According to r2SCAN+rVV10, GeSb2Te4 (GST124) [R-3m, rhombohedral] has a conventional cell volume (hexagonal axes) of 616.2 Å³ and a number of atoms in the cell of 21. According to PBEsol, HfRuTe [F-43m, cubic] (remark: doubtful: two programs disagree under PBEsol) has a cell volume V of 243.2 Å³ and a number of formula units Z of 4. At the optB88-vdW level, half-Heusler TiRhSb shows a unit cell volume (Z = 4) of 234.5 Å³ and a volume per atom of 19.54 Å³. At the optB88-vdW level, LaAgCdAs2 [P3m1, trigonal] shows a volume of the unit cell of 125.8 Å³ and a number of formula units Z of 1. At the PBE0 level, Y5GaSi6O21 [C2, monoclinic] shows a unit-cell volume (Z = 2) of 821.0 Å³. According to HSE06, AgTlSSe [I2_12_12_1, orthorhombic] has a cell volume (16 atoms) of 438.9 Å³. According to r2SCAN, La2IrAg [R3m, rhombohedral] has a unit cell volume (hexagonal axes) of 349.0 Å³ and a number of atoms in the cell of 12. At the r2SCAN+rVV10 level, InS [P-3m1] shows a volume of the unit cell (Z = 2) of 105.3 Å³. At the MACE-MPA-0 (machine-learned potential) level, TaRuN2 [P-6, hexagonal] shows a unit cell volume (12 atoms) of 130.1 Å³. According to r2SCAN+rVV10, Tl2AgTaS4 [P2_1/c, monoclinic] has a volume of the unit cell (Z = 4) of 829.8 Å³ and a volume per atom of 25.93 Å³. At the MACE-MPA-0+D3(BJ) (machine-learned potential) level, SrCaTi2O6 [Cmmm, orthorhombic] shows a volume of the unit cell of 233.4 Å³, a number of atoms in the cell of 20 and a volume per atom of 11.67 Å³. At the r2SCAN level, Ca2AgZn3 [Cm, monoclinic] shows a cell volume of 254.3 Å³, a number of formula units Z of 2 and a volume per atom of 21.19 Å³. According to PBE, TaSiC2 [P63mc] has a unit cell volume (8 atoms) of 99.69 Å³ and a volume per atom of 12.46 Å³. At the HSE06 level, LiScAs2O7 [C2, monoclinic] shows a cell volume of 274.8 Å³ and a number of formula units Z of 2. According to vdW-DF-cx, SrSeCl [P2_1/c, monoclinic] has a cell volume (12 atoms) of 345.5 Å³. At the r2SCAN level, AsTe3 [R-3m, rhombohedral] shows a unit-cell volume (hexagonal axes) of 346.6 Å³, a number of atoms in the cell of 12 and a volume per atom of 28.88 Å³. According to SevenNet-l3i5 (machine-learned potential), Tl3ScF6 [Fm-3m, cubic] has a unit cell volume (40 atoms) of 827.0 Å³ and a volume per atom of 20.68 Å³. According to PBEsol, CaSn3GeO9 [C2, monoclinic] has a cell volume of 400.8 Å³ and a number of formula units Z of 2. At the PET-OMAD-S+D3(BJ) (machine-learned potential) level, Ba3NAs [Pm-3m] shows a cell volume V (Z = 1) of 147.2 Å³ and a volume per atom of 29.44 Å³. At the LDA level, Rb2LiScF6 [Fm-3m, cubic] shows a volume of the unit cell (40 atoms) of 528.7 Å³ and a volume per atom of 13.22 Å³. According to PBEsol, MgCdHg2Te4 [P3m1, trigonal] has a unit-cell volume of 273.9 Å³ and a number of atoms in the cell of 8. At the PBE level, ZrWN2 [P-3m1, trigonal] shows a unit cell volume of 44.78 Å³ and a number of atoms in the cell of 4. According to r2SCAN, rhombohedral lanthanum aluminum oxide [R-3c, rhombohedral] has a unit-cell volume (hexagonal axes, Z = 6) of 327.2 Å³. At the r2SCAN+D3 level, monoclinic perovskite bismuth manganite [C2/c, monoclinic] shows a cell volume (40 atoms) of 481.6 Å³ and a volume per atom of 12.04 Å³. At the PBEsol level, HfS2 [Fd-3m] shows a cell volume of 1058 Å³ and a number of atoms in the cell of 48. At the r2SCAN level, SrPt8P2 [C2/m] shows a unit cell volume of 361.5 Å³ and a number of formula units Z of 2. According to PBE, Fe2IrPt [P4/mmm] has a unit cell volume of 54.48 Å³, a number of atoms in the cell of 4 and a volume per atom of 13.62 Å³. According to r2SCAN, NaLaTiO4 [Ama2, orthorhombic] has a cell volume V of 400.4 Å³ and a number of atoms in the cell of 28. According to PBEsol, WRu3CoSi5 [P4mm, tetragonal] has a conventional cell volume of 122.8 Å³ and a number of atoms in the cell of 10. According to r2SCAN+rVV10, LaNiN2 [P4/mmm, tetragonal] has a volume of the unit cell (Z = 1) of 51.95 Å³. According to HSE06, Ba4Sr4SiGe3 [P-43m] has a unit cell volume of 488.4 Å³, a number of formula units Z of 1 and a volume per atom of 40.70 Å³. According to SevenNet-l3i5 (machine-learned potential), Sr2RhCoSi2 [P-4m2, tetragonal] has a unit-cell volume of 148.3 Å³ and a number of formula units Z of 1.